DFT results

1. SrTa4O10 in P1: r2SCAN meta-GGA ΔH<sub>f</sub> -2.98 eV/atom
2. Ra<sub>2</sub>PI in #166: r2SCAN+rVV10 in-plane (ab) electron effective mass 0.47 mₑ, electron effective mass m<sub>e</sub>* along the c direction 0.48 mₑ
3. Li<sub>5</sub>NbO<sub>5</sub> in #15, valence-band holes: HSE06 + SOC thermopower at 900 K for a doping level of 1e+18 cm⁻³ 860 μV/K, thermopower at 900 K for a doping level of 1e+19 cm⁻³ 662 μV/K, thermopower at 900 K for a doping level of 1e+20 cm⁻³ 463 μV/K, thermopower at 900 K for a doping level of 1e+21 cm⁻³ 265 μV/K
4. P-3m1 Sb2Te(0001) on P63/mmc GaS(0001): r2SCAN+rVV10 (remark: this method failed a lab check: work of separation) ideal work of separation 0.23 J m-2
5. MoV<sub>4</sub> in #87: MACE-MPA-0 (machine-learned potential) shear modulus (VRH average) 41.37 GPa, Young's modulus (Voigt–Reuss–Hill average) 116.2 GPa, second-order elastic constant C<sub>11</sub> 279.5 GPa, second-order elastic constant C<sub>12</sub> 188.7 GPa, second-order elastic constant C<sub>13</sub> 139.7 GPa, second-order elastic constant C<sub>33</sub> 322.8 GPa
6. Ba2Co2PaO6 in R-3m: r2SCAN+U electric field gradient V<sub>zz</sub> at Ba 1.33 ×10²¹ V/m², quadrupole asymmetry parameter for barium 0.00, magnitude of C<sub>Q</sub>(Ba) 7.59 MHz, highest ν<sub>NQR</sub>(Ba) 3.80 MHz, electric field gradient V<sub>zz</sub> at Co -1.27 ×10²¹ V/m², quadrupole asymmetry parameter for cobalt 0.00
7. In4GaN2As3 in Cm: PET-OMAD-S (machine-learned potential) θ<sub>D</sub>^el 264.2 K
8. AuS in #12: DFT-LDA (remark: doubtful: it relaxed to a cell whose proportions differ from the given one's by over 8%) bulk modulus 46 GPa
9. PrPt<sub>3</sub>B in #99: r2SCAN meta-GGA (remark: metallic, and in good metals electrons carry most of the heat) Wiedemann–Franz electronic thermal conductivity at 300 K 89 W/mK, B/G 2.78, speed of sound (longitudinal) 4.28 km/s, v<sub>t</sub> 2.11 km/s, mean sound speed 2.37 km/s, Debye temp. 277 K, minimal lattice thermal conductivity (k<sub>min</sub>) 0.73 W/mK
10. Zr2S in P63/mmc: DFT-LDA calculated VBM–CBM gap 0.00 eV
11. Li2SrSnS4 in I-42m: r2SCAN meta-GGA (remark: signs depend on the cell's orientation) d<sub>14</sub> (SHG) -7.99 pm/V
12. K<sub>3</sub>Tb<sub>2</sub>ScS<sub>6</sub> in #12: r2SCAN+rVV10 nearest-neighbour bond length d(Sc–S) 2.64 Å, nearest-neighbour bond length d(Tb–S) 2.75 Å, nearest-neighbour bond length d(K–S) 3.12 Å
13. Rb<sub>2</sub>ZrI<sub>6</sub> in #225: AK13 one-third of the trace of the high-frequency dielectric tensor 3.308, long-wavelength refractive index n<sub>∞</sub> averaged over polarisation directions 1.819, birefringence (n<sub>e</sub> − n<sub>o</sub>) 0.000
14. Cu2MgSiSe3S in Cm, S vacancy: DD-RSH-CAM E(2+/0) - E<sub>VBM</sub> 0.90 eV, E<sub>CBM</sub> - E(2+/0) 1.96 eV
15. In<sub>2</sub>S<sub>2</sub>Se in #44: MACE-MPA-0+D3(BJ) (machine-learned potential) (remark: without LO-TO splitting) highest Γ-point phonon frequency 297 1/cm
16. VW<sub>4</sub>Mo in #164: r2SCAN meta-GGA ε″ (interband, 3 eV) 21, ε″ (interband, 5 eV) 25
17. scheelite-type SrWO<sub>4</sub>: RPBE highest Γ-point phonon frequency including LO-TO splitting 891 1/cm
18. RbBeCrTe<sub>3</sub> in #63: r2SCAN+rVV10 spin polarization P of the electric current 83 %
19. Mg<sub>8</sub>Ir<sub>2</sub>Pd in #71: r2SCAN meta-GGA unscreened intraband plasma energy 5.09 eV, lowest principal unscreened plasma frequency 4.18 eV, energy of the lowest-lying plasmon 12.51 eV, plasmonic figure of merit −ε′/ε″ at 633 nm 0.55, fraction of incident sunlight absorbed by an opaque specimen 33 %, daylight transmittance of a 10 nm film 30 %
20. MnZn in #123: DFT (PBEsol) second-order elastic constant C<sub>12</sub> 52.36 GPa, second-order elastic constant C<sub>13</sub> 108.5 GPa, second-order elastic constant C<sub>33</sub> 151.5 GPa, second-order elastic constant C<sub>44</sub> 115.5 GPa, max. atomic spin moment m<sub>s</sub> 2.833 μ_B, Hill-averaged Poisson ratio 0.279 [measured: Mn0.50Zn0.50 (alloy, β1, CsCl type, Pm-3m): ordered moment = 3.4 μB (for Mn, canted, total Mn moment, neutron diffraction)]
21. AgCu<sub>2</sub>GaO<sub>4</sub> in #121: SevenNet-0 (machine-learned potential) lowest Γ-point phonon frequency excluding acoustic modes (imaginary reported as negative) 59.01 1/cm
22. Pnma PtGe(011) on Pbcn MgTe2O5(010): r2SCAN+rVV10 (remark: this method failed a lab check: work of separation) ideal work of separation 0.682 J m-2
23. Co<sub>3</sub>NiGa<sub>4</sub>Ge<sub>4</sub> in #121: DFT-LDA (remark: not the ground state; doubtful: it includes the strain energy of another functional's geometry) ΔH<sub>f</sub> -0.24 eV/atom
24. Ti<sub>2</sub>Pt<sub>2</sub>InSb in #122, temp. 300 K: r2SCAN meta-GGA κ<sub>lat</sub> (a axis) 14 W/mK, phonon thermal conductivity along b 14 W/mK, lattice thermal conductivity along the c axis 13 W/mK
25. CaCoSi in #129: r2SCAN meta-GGA maximum phonon energy 49 meV
26. BaCa2MnCl8 in P2/m: r2SCAN+U+rVV10 magnitude of C<sub>Q</sub>(Ca) 1.11 MHz, highest ν<sub>NQR</sub>(Ca) 0.238 MHz, electric field gradient V<sub>zz</sub> at Mn 2.35 ×10²¹ V/m², quadrupole asymmetry parameter for manganese 0.32, magnitude of C<sub>Q</sub>(Mn) 18.7 MHz, highest ν<sub>NQR</sub>(Mn) 5.51 MHz
27. Cs<sub>2</sub>InSb in #38: r2SCAN+rVV10 Cs 5p electron count per atom (filled states) 5.9, centre of gravity of the occupied Cs 5p states with respect to the top of the valence band -9.88 eV, In 5s electron count per atom (filled states) 1.6, centre of gravity of the occupied In 5s states with respect to the top of the valence band -4.59 eV, In 5p electron count per atom (filled states) 2.0, Sb 5s electron count per atom (filled states) 1.6
28. Ca<sub>2</sub>Mg<sub>3</sub>Ir<sub>2</sub>Ga in #8: r2SCAN meta-GGA ε″ (interband, 3 eV) 9.5, ε″ (interband, 5 eV) 4.2
29. Cd<sub>5</sub>ZnSTe<sub>5</sub> in #156: Stillinger-Weber (force field) bulk modulus 47 GPa
30. BaTb<sub>2</sub>ZnO<sub>5</sub> in #62, temp. 600 K: r2SCAN meta-GGA third- to second-order force ratio F<sub>3</sub>/F<sub>2</sub> in percent at classical thermal displacements 21, 4ph percentage of the scattering rate of heat-carrying modes 14, coherences' conductivity κ<sub>C</sub> as a percentage of total lattice thermal conductivity 34
31. ThPtSn in F-43m: r2SCAN meta-GGA conduction-band density-of-states effective mass 1.7 mₑ, effective density of states for electrons at T = 300 K 5.8e+19 per cm³, E<sub>CB2</sub> − E<sub>CB1</sub> 0.57 eV, effective mass of a hole (m*<sub>h</sub>) 0.52 mₑ, valence band DOS mass 1.7 mₑ, effective density of states in the valence band at 300 K 5.4e+19 per cm³
32. monoclinic Cu<sub>2</sub>SiS<sub>3</sub>: r2SCAN meta-GGA root-mean-square displacement of Cu along one axis at 0 K 0.052 Å, root-mean-square displacement of Si along one axis at 0 K 0.048 Å, root-mean-square displacement of S along one axis at 0 K 0.049 Å